DFT results

| formula | symmetry | theory | remark | result |
|---|---|---|---|---|
| Mn2PtNi5 | P4/mmm, #123 | AM05 | another spin order may be lower | magnetic moment 9.16 μB per formula unit |
| Hg3ZnS4 | P-43m, #215 | DFT-r2SCAN | - | net magnetic moment 0.00 μB per formula unit |
| K2AgCoF6 | Fm-3m | PW91 | other calculations of this phase find no net moment | total magnetic moment per formula unit 2.95 μB |
| Sr2Fe2O5 | Ima2 | r²SCAN+U | - | magnetic moment 0.00 μB per formula unit |
| Fe2CuCo2Pt4 | C2/m, #12 | DFT-PBEsol | another spin order may be lower | net moment per formula unit 10.13 μB |
| LaSi2 (lanthanum disilicide) | Cmmm, #65 | DFT-r2SCAN | - | net moment per formula unit 0.00 μB |
| Ni2P (dinickel phosphide) | P-62m, #189 | r²SCAN+D3 | - | total magnetic moment 0.00 μB/formula unit |
| RbZnSb | P63/mmc | DFT-HSE06 | - | total spin moment 0.00 μB/formula unit |
| Fe3CoB2 | Fmm2, #42 | DFT-PBE | - | total spin moment 6.60 μB per formula unit |
| Nb3AlC2 | P63/mmc | DFT-PBEsol | - | magnetic moment per formula unit 0.00 μB |
| MgSnTe2 | P4/mmm, #123 | r²SCAN+rVV10 | - | magnetic moment 0.00 μB/formula unit |
| CsPuCl4 | P21/c, #14 | r²SCAN+rVV10 | - | net magnetic moment 5.00 μB per formula unit |
| URh2Ge2 | I4/mmm, #139 | PBEsol+SOC | - | net moment 0.00 μB per formula unit |
| Y2Fe8Co9 | R-3m, #166 | DFT-r2SCAN | - | total magnetic moment 36.35 μB per formula unit |
| Pb2CrO4 | I4/mmm, #139 | MVS | another spin order may be lower | magnetic moment 2.00 μB/formula unit |
| Sr2CaRh | Cmcm | DFT-r2SCAN | - | magnetic moment 0.00 μB per formula unit |
| P2NHF4 | C2/c | r²SCAN+D4 | - | net moment 0.00 μB/formula unit |
| Li3Y3Se2O12 | Ia-3d, #230 | DFT-HSE06 | - | magnetic moment 0.00 μB per formula unit |
| EuLu2O4 | Pnma, #62 | DFT-r2SCAN | the magnetic order is undecided | total spin moment 0.00 μB per formula unit |
| GaP (gallium phosphide) | - | HSE06+D3 | - | magnetic moment per formula unit 0.00 μB |
| NbWO2F6 | Cm | r²SCAN+rVV10 | - | total magnetic moment per formula unit 0.00 μB |
| TbAsO4 (terbium arsenate) | I41/amd, #141 | DFT-r2SCAN | 4f moments left out | net magnetic moment 0.00 μB/formula unit |
| RbLiBeO2 | Pbcm, #57 | r²SCAN+rVV10 | - | magnetic moment 0.00 μB/formula unit |
| Bi3TeO7 | C2221 | DFT-r2SCAN | - | magnetic moment 0.00 μB per formula unit |
| CoScZrO5 | Cc, #9 | r²SCAN+U | - | magnetic moment 0.00 μB per formula unit |
| Fe3B2 | P4/mbm | DFT-r2SCAN | - | magnetic moment per formula unit 7.19 μB |
| Li4Sc3PuS8 | R-3m, #166 | DFT-r2SCAN | - | net moment 5.00 μB per formula unit |
| ZnGa12As2Se13 | Cm, #8 | DFT-r2SCAN | - | total magnetic moment per formula unit 0.00 μB |
| Sc2NiPt3Si4 | P-4m2 | DFT-r2SCAN | - | net moment 0.00 μB per formula unit |
| B2 zirconium cobalt | - | revPBE+D3 | in its own antiferromagnetic order | magnetic moment 0.00 μB/formula unit |
| Sc2CO | Fd-3m, #227 | DFT-HSE06 | - | total magnetic moment per formula unit 0.00 μB |
| Ba(BrO3)2 (barium bromate) | Fdd2, #43 | r²SCAN+rVV10 | - | magnetic moment per formula unit 0.00 μB |